* Ho4Cd (space group I4/mmm): r2SCAN width of the hyperbolic energy window 0.00 eV, chroma C* 6, CIE L* 77, a* (redness/greenness) 6, CIELAB b* 1, lowest of the three principal plasma energies 2.49 eV
* Mn5C2 (space group C2/c): r2SCAN+rVV10 width of the hyperbolic energy window 0.00 eV, chroma C* 4, CIE L* 77, a* (redness/greenness) 0.00, CIELAB b* 4, lowest of the three principal plasma energies 1.69 eV